DFT results

With r2SCAN+U, we obtain for Ce2LaO8U [Pmmm] a total magnetic moment of 0.00 μB/formula unit.
Calculations on Hf3Al2 [P42/mnm] with r²SCAN yield a total magnetic moment of 0.00 μB/formula unit.